monoclinic Pb2CdSnTe4 (P2/m)
functional: DFT-HSE06
cell volume V (Z = 1): 257.1 Å³